TlHg5Cl11 in C2/m, No. 12, p-type conduction by r2SCAN+SOC => Seebeck coefficient (1e+18 cm⁻³ doping, 600 K) 677 μV/K, Seebeck coefficient (1e+19 cm⁻³ doping, 600 K) 478 μV/K, Seebeck coefficient (1e+20 cm⁻³ doping, 600 K) 279 μV/K, Seebeck coefficient (1e+21 cm⁻³ doping, 600 K) 85 μV/K
Y6AsP3Se2 in C2/m, No. 12 by r2SCAN => elastic tensor component C44 86.0 GPa, elastic tensor component C55 52.3 GPa, elastic tensor component C66 47.6 GPa, elastic tensor component C15 18.3 GPa, elastic tensor component C25 -9.7 GPa, elastic tensor component C35 -6.8 GPa
C14H24CuN2O10S4 in P-1, No. 2 by r2SCAN+rVV10 => E_above_hull 219 meV/atom, crystal binding energy relative to isolated atoms 4.40 eV/atom, crystal density 1.79 g/cc
amorphous SiO2–B2O3–CaO–Al2O3 (62.8 mol% SiO2, 13.4 mol% B2O3, 20.9 mol% CaO, 2.9 mol% Al2O3) by r2SCAN+rVV10 (remark: a learned potential made the glass) => constant-volume specific heat (harmonic approximation, 500 K) 0.987 kJ/(kg K), constant-volume specific heat (harmonic approximation, 600 K) 1.05 kJ/(kg K)
Mg5Bi in Cmmm, No. 65 by r2SCAN => colour parameter L* 89, a* 0.00, b* coordinate in CIELAB colour space -1, CIELAB chroma C* 1
Pb2Cd4Se3Te3 in Cm by PBEsol => calculated E_g (direct) 0.932 eV
Cd2Hg2Zn3Te7 in Cm, No. 8, neutral Cd_Hg center (site 2 of 2), 42-atom supercell, referenced to the pure elements by vdW-DF3-opt2 (remark: doubtful: it includes the strain energy of another functional's geometry) => ΔE_f -0.64 eV
TlSe-type TlS by HSE06 => calculated minimum direct energy gap 1.48 eV, calculated band gap with SOC 1.04 eV; vs measured: band gap = 0.9 eV; TlS (TlS II, α-NaFeO2 type, R-3m): optical gap = 1.0 eV (298 K, metastable high-pressure phase, measured at ambient pressure; approximate, ±0.1 eV, optical absorption)
Ba2ZnO2Br2 in C2/m, No. 12 by r2SCAN => volume 25.1 A^3/atom
PtNi2Si3(11-20) slab in R3m, No. 160, 3.7 Å slab by r2SCAN+rVV10 => mean density of states in a window of roughly ±0.2 eV centred on E_F 0.628 states/eV per atom
α-B, H_i center by HSE06 => charge-state transition level (+/-) referenced to the VBM 1.34 eV, charge-state transition level (+/-) under the CBM 0.76 eV
perovskite RbMnF3 in Pm-3m, on the r2SCAN+U structure by G0W0 from r2SCAN (remark: by VASP) => calculated band-gap energy 6.68 eV